Calculated properties

We ran r²SCAN on NPtV2 in P63/mmc and found that its average interband ε₂ between 800 and 2500 nm is 51.
We ran r2SCAN+U on a (11-20)-oriented surface of chromium trifluoride in R-3c (terminated by 2 F, with F beneath) and found that its surface energy per unit area is 1.16 J/m2.
We ran r²SCAN on a (110)-oriented surface of CrRhTi2 in P4/mmm (t_film = 4.2 Å) and found that its workfunction is 4.09 eV.
When Co7Ga in Fm-3m is calculated with PBEsol+DMFT, the largest persistent d-electron local moment in the paramagnet is 0.657 μ_B and the largest instantaneous d-shell moment m_inst is 1.621 μ_B.
When a (0001)-oriented surface of GeSnTe2 in R-3m (terminated by half a plane of Ge, with Te beneath) is calculated with r2SCAN+rVV10, the out-of-plane displacement of outer germanium atoms (positive away from the slab centre) is -0.39 angstrom.
We ran r²SCAN on CuNi6Zr2 in C2/m and found that its optical absorption per unit volume of a small spherical particle in water between 400 and 700 nm is 14 μm²/μm³ and its optical absorption per unit volume of a small spherical particle in water between 700 and 1350 nm is 3.5 μm²/μm³.
When ScS(100) (Fm-3m)/NaF(100) (Fm-3m) is calculated with r2SCAN+rVV10 (remark: this method failed a lab check: work of separation), the work of interfacial separation is 0.27 J/m2.
We ran MACE-MPA-0 (machine-learned potential) on AlGa4InSb6 in P3m1 (uniaxial strain ∥ [11-20]: -4.5%, transverse dimensions constant) and found that its lowest q = 0 optical phonon frequency ν_opt (minus sign if imaginary) is 25.74 cm⁻¹.
We ran r2SCAN+rVV10 with HSE06 band edges on a selenium antisite on the zinc site in MgSe2Zn in Pmn21 (under the most favorable growth conditions for the defect) and found that its E_f(q = +2, E_F = E_VBM) is 0.63 eV, its E_f(q = +1, E_F = E_VBM) is 0.90 eV, its E_f(q = 0, E_F = E_VBM) is 1.59 eV, its E_f(q = -1, E_F = E_VBM) is 3.48 eV and its E_f(q = -2, E_F = E_VBM) is 5.46 eV.
We ran PET-OMat-S (machine-learned potential) on BiCrF6 in R-3 (remark: doubtful: it relaxed to a cell whose proportions differ from the given one's by over 8%; without LO-TO splitting) and found that its ω_max(Γ) is 574 cm⁻¹.
We ran r²SCAN on the (11-20) surface of Mg4RhAu2Ag in R-3m (11.3 Å film) and found that its mean distance to the closest neighbouring atom is 2.712 angstrom, its film thickness measured between the outermost atomic centers is 9.422 angstrom and its shortest interatomic contact is 2.616 angstrom.
When AcLiPt2Si2 in P-3m1 is calculated with r²SCAN, the Si 3p orbital occupancy per atom is 2.9 and the barycentre of the filled part of the Si 3p band referenced to the Fermi energy is -3.76 eV.
We ran HSE on a sulfur dopant on a fluorine site in F7PSn in P1 (site at 0.03 0.95 0.43, multiplicity 1, Wyckoff letter a) (remark: further charges may be stable) and found that its (0/-1) charge transition level above the VBM is 2.35 eV and its (0/-1) charge transition level below the CBM is 3.90 eV.
When FeMoTa6 in I4/mmm is calculated with r²SCAN, the calculated VBM–CBM gap is 0.00 eV.
We ran HSE on Y11Nb3O24 in P1 and found that its ion-clamped dielectric constant is 4.02, its refractive index is 2.01, its Δn is 0.055, its sub-bandgap reflectance is 0.112 and its optical polarizability is 60.9 Å³ per formula unit.
We ran r²SCAN on Ni3Rh4 in I4/mmm and found that its volume per atom is 12.6 Å³ per atom.